Computed values

## Ga2SeS (space group R3m)
r2SCAN+D4 results
unit cell volume (hexagonal axes): 276.8 Å³
number of formula units Z: 3
volume per atom: 23.07 Å³

## ScGe2SbS5 (space group P3m1)
rVV10 results
unit-cell volume (9 atoms): 199.8 Å³
volume per atom: 22.20 Å³

## Tl4CdI6 (space group P4/mnc)
r2SCAN results
conventional cell volume (Z = 2): 848.8 Å³

## Zr30In4BCBi18 (space group P31m)
r2SCAN results
unit cell volume: 1219 Å³
number of atoms in the cell: 54

## MgTi4O8 (space group F-43m)
r2SCAN+U results
unit cell volume (Z = 4): 610.0 Å³
volume per atom: 11.73 Å³

## tricalcium dinitride (space group P-3m1)
LDA results
volume of the unit cell: 82.73 Å³
number of formula units Z: 1

## alpha-gallium(III) nitride
PBE results
unit-cell volume (Z = 2): 47.49 Å³

## Sn2GeTe3Se (space group Cm)
PET-OMAD-S (machine-learned potential) results
unit cell volume (Z = 2): 404.5 Å³

## MgScGaO4 (space group R3m)
SevenNet-l3i5 (machine-learned potential) results
cell volume V (hexagonal axes, Z = 3): 243.6 Å³

## Ba2AgO2Cl (space group R-3m)
r2SCAN+rVV10 results
cell volume V (hexagonal axes, Z = 3): 460.1 Å³

## O2F (space group Cm)
r2SCAN+rVV10 results
cell volume V: 78.54 Å³
number of formula units Z: 2

## Rb2KI2 (space group P4/nmm)
rev-vdW-DF2 results
cell volume V (10 atoms): 550.3 Å³

## Ba3LaTaAl3O12 (space group Amm2)
vdW-DF-C09 results
unit cell volume (Z = 2): 485.3 Å³
volume per atom: 12.13 Å³

## GaB3N2P2 (space group Amm2)
PBEsol results
volume of the conventional unit cell: 165.4 Å³
number of atoms in the cell: 16

## Zn2AlSbTe2 (space group Cc)
r2SCAN+rVV10 results
volume of the conventional unit cell: 684.0 Å³
number of atoms in the cell: 24

## LaZn3O4 (space group Pm-3n)
r2SCAN+D3(BJ) results
conventional cell volume: 199.1 Å³
number of atoms in the cell: 16

## PtNiCu2Al6 (space group P3m1)
PBEsol results
cell volume V: 147.3 Å³
number of formula units Z: 1
volume per atom: 14.73 Å³

## HfZrTi2V2Ru2 (space group P-4m2)
SevenNet-l3i5 (machine-learned potential) results
remark: not the ground state
unit-cell volume: 131.9 Å³
number of formula units Z: 1
volume per atom: 16.48 Å³

## InGaN2 (space group P3m1)
PW91 results
volume of the conventional unit cell (4 atoms): 56.45 Å³

## Li3BiSe4 (space group Cmmm)
PET-OMAD-S (machine-learned potential) results
unit cell volume: 324.3 Å³
number of atoms in the cell: 16
volume per atom: 20.27 Å³

## Ga2Se3S2 (space group Cm)
HSE06+D3(BJ) results
cell volume V (14 atoms): 310.4 Å³

## TiPtSi (space group F-43m)
PBE results
cell volume: 206.1 Å³
number of formula units Z: 4

## Y6Zn23C (space group Fm-3m)
r2SCAN results
unit cell volume (Z = 4): 1974 Å³

## CdAl (space group R-3m)
PET-OMat-S (machine-learned potential) results
unit cell volume (hexagonal axes): 119.8 Å³
number of formula units Z: 3
volume per atom: 19.97 Å³